Computed values

r2SCAN+SOC predicts that SrLiP [No. 129] has a directionally averaged hole effective mass (harmonic mean) of 0.369 m₀.

GGA-PBEsol gives Al2Ga4InAs7 [No. 160] (at the lattice parameters of InGa4Al2P7) a directionally averaged hole effective mass (harmonic mean) of 0.238 m₀.

GGA-PBEsol gives Cs2ZrClBr5 [I4mm] (remark: doubtful) a directionally averaged hole effective mass (harmonic mean) of 1.193 m₀.

r2SCAN+D3(BJ)-ATM gives TaBa2KO5 [No. 71] (remark: doubtful) a directionally averaged hole effective mass (harmonic mean) of 5.559 m₀.

GGA-PBEsol gives HgAg2SiOTe3 [No. 8] (remark: doubtful: the gap is so narrow that the bands may be inverted) a directionally averaged hole effective mass (harmonic mean) of 0.302 m₀.

r²SCAN predicts that In2CaGeCl6 [No. 146] has a directionally averaged hole effective mass (harmonic mean) of 1.964 m₀.

r²SCAN gives ZnHg2Cd3Te6 [No. 8] a directionally averaged hole effective mass (harmonic mean) of 0.130 m₀.

HLE16 predicts that Ge4SSe3 [Cmc21] has a directionally averaged hole effective mass (harmonic mean) of 0.523 m₀.

HSE12s gives C2H6Zn [No. 14] (remark: doubtful) a directionally averaged hole effective mass (harmonic mean) of 2.788 m₀.

r²SCAN gives MgLaNO [Pca21] a directionally averaged hole effective mass (harmonic mean) of 0.879 m₀, a shear modulus (VRH average) of 42.41 GPa, a Young's modulus E in the Hill approximation of 111.7 GPa, a νH of 0.317 and a polycrystalline P-wave velocity of 5.561 km/s.

LDA gives wurtzite cadmium telluride [No. 186] a directionally averaged hole effective mass (harmonic mean) of 0.158 m₀. In experiments on CdTe (zincblende, F-43m), the hole mass is 0.63 m_e (300 K).

r2SCAN+rVV10 predicts that monosilane [No. 217] (-2.4% (111) biaxial strain) (remark: doubtful) has a directionally averaged hole effective mass (harmonic mean) of 1.218 m₀.